Computed values

| Formula | Space group | Functional | Result |
|---|---|---|---|
| GeSi2N4 | Cc | PET-OMAD-S (machine-learned potential) | cell volume (Z = 4) 284.4 Å³ |
| Ca5CdO6 | P2/m | MACE-MPA-0 (machine-learned potential) | cell volume (Z = 1) 168.0 Å³; volume per atom 14.00 Å³ |
| Ni3CuSn2 | P-6m2 | AM05 | cell volume (6 atoms) 82.31 Å³ |
| ZrAgGe | I4/mmm | PBEsol | cell volume 214.8 Å³; number of formula units Z 4 |